Simulation summary

1. trigonal NaMgGaF6 [P-31c, #163]: r²SCAN mean Bader basin volume (Na) 8.4 Å³, mean Bader basin volume (Mg) 4.5 Å³, mean Bader basin volume (Ga) 6.5 Å³, mean Bader basin volume (F) 15.2 Å³
2. LaMnF7 [P21/c]: r2SCAN+U mean Bader basin volume (La) 17.7 Å³, mean Bader basin volume (Mn) 6.2 Å³, mean Bader basin volume (F) 14.7 Å³
3. monoclinic Y4CoIn [C2/c, #15]: r²SCAN mean Bader basin volume (Y) 22.1 Å³, mean Bader basin volume (Co) 29.4 Å³, mean Bader basin volume (In) 46.6 Å³
4. monoclinic W4Cr2Al3C3 [C2/c, #15]: r²SCAN mean Bader basin volume (W) 17.0 Å³, mean Bader basin volume (Cr) 11.0 Å³, mean Bader basin volume (Al) 11.8 Å³, mean Bader basin volume (C) 9.3 Å³
5. SrSnS2 [Pmn21]: r2SCAN+rVV10 mean Bader basin volume (Sr) 18.6 Å³, mean Bader basin volume (Sn) 23.8 Å³, mean Bader basin volume (S) 31.2 Å³
6. triclinic Tl2PbZnBr6 [P1, #1]: r2SCAN+rVV10 mean Bader basin volume (Tl) 33.3 Å³, mean Bader basin volume (Pb) 26.4 Å³, mean Bader basin volume (Zn) 13.3 Å³, mean Bader basin volume (Br) 39.0 Å³
7. hexagonal CeRh6Si4 [P-6m2, #187]: r²SCAN mean Bader basin volume (Ce) 18.1 Å³, mean Bader basin volume (Rh) 16.4 Å³, mean Bader basin volume (Si) 10.8 Å³
8. LaRhCu [Imma]: r²SCAN mean Bader basin volume (La) 20.1 Å³, mean Bader basin volume (Rh) 20.0 Å³, mean Bader basin volume (Cu) 14.8 Å³
9. C40H24CuN6O6 [P-1]: r2SCAN+rVV10 mean Bader basin volume (N) 10.6 Å³, mean Bader basin volume (H) 6.0 Å³, mean Bader basin volume (Cu) 10.0 Å³, mean Bader basin volume (C) 11.4 Å³, mean Bader basin volume (O) 15.6 Å³
10. trigonal Sr3NiRu2O9 [P-3m1, #164]: r2SCAN+U mean Bader basin volume (Sr) 15.7 Å³, mean Bader basin volume (Ni) 8.0 Å³, mean Bader basin volume (Ru) 9.4 Å³, mean Bader basin volume (O) 12.0 Å³
11. adamite-type Zn2(PO4)(OH): r²SCAN mean Bader basin volume (Zn) 9.4 Å³, mean Bader basin volume (H) 2.8 Å³, mean Bader basin volume (P) 2.8 Å³, mean Bader basin volume (O) 14.3 Å³
12. tetragonal CaYAuGa [P4mm, #99]: r²SCAN mean Bader basin volume (Ca) 14.6 Å³, mean Bader basin volume (Y) 16.1 Å³, mean Bader basin volume (Au) 32.6 Å³, mean Bader basin volume (Ga) 30.9 Å³
13. Li2CoP4O12 [C2/c]: r2SCAN+U mean Bader basin volume (Li) 3.8 Å³, mean Bader basin volume (Co) 9.2 Å³, mean Bader basin volume (P) 2.8 Å³, mean Bader basin volume (O) 16.9 Å³
14. Ca6P2NS [P21/c]: r²SCAN mean Bader basin volume (Ca) 15.2 Å³, mean Bader basin volume (P) 44.2 Å³, mean Bader basin volume (N) 22.3 Å³, mean Bader basin volume (S) 33.6 Å³
15. tetragonal Li2RaGeS4 [I-42m, #121]: r²SCAN mean Bader basin volume (Li) 4.2 Å³, mean Bader basin volume (Ra) 30.1 Å³, mean Bader basin volume (Ge) 12.6 Å³, mean Bader basin volume (S) 34.4 Å³
16. monoclinic Sr6Bi2P [P21/c, #14]: r2SCAN+rVV10 mean Bader basin volume (Sr) 27.6 Å³, mean Bader basin volume (Bi) 67.7 Å³, mean Bader basin volume (P) 42.5 Å³
17. monoclinic LaBiSe3 [P21/m, #11]: r2SCAN+rVV10 mean Bader basin volume (La) 22.0 Å³, mean Bader basin volume (Bi) 24.2 Å³, mean Bader basin volume (Se) 32.9 Å³
18. Sr2Sn2N [P21/m]: r2SCAN+rVV10 mean Bader basin volume (Sr) 20.5 Å³, mean Bader basin volume (Sn) 37.2 Å³, mean Bader basin volume (N) 20.8 Å³
19. Na6P4O10·4H2O [P-1]: r²SCAN mean Bader basin volume (Na) 8.9 Å³, mean Bader basin volume (H) 1.9 Å³, mean Bader basin volume (P) 7.1 Å³, mean Bader basin volume (O) 18.6 Å³
20. Ti10Ge7 [P-31m]: r²SCAN mean Bader basin volume (Ti) 11.4 Å³, mean Bader basin volume (Ge) 22.5 Å³
21. triclinic C16H14F6N4O6S2Te2 [P-1, #2]: r2SCAN+rVV10 mean Bader basin volume (C) 8.9 Å³, mean Bader basin volume (H) 5.8 Å³, mean Bader basin volume (O) 17.7 Å³, mean Bader basin volume (N) 13.4 Å³, mean Bader basin volume (Te) 29.0 Å³, mean Bader basin volume (S) 4.8 Å³
22. orthorhombic HfVP [Pnma, #62]: r²SCAN mean Bader basin volume (Hf) 13.8 Å³, mean Bader basin volume (V) 11.7 Å³, mean Bader basin volume (P) 19.0 Å³
23. KCeF5 [Immm]: r²SCAN mean Bader basin volume (K) 21.1 Å³, mean Bader basin volume (Ce) 16.0 Å³, mean Bader basin volume (F) 18.6 Å³
24. Zr4Rh3Ge [Pm]: r²SCAN mean Bader basin volume (Zr) 14.4 Å³, mean Bader basin volume (Rh) 22.9 Å³, mean Bader basin volume (Ge) 22.1 Å³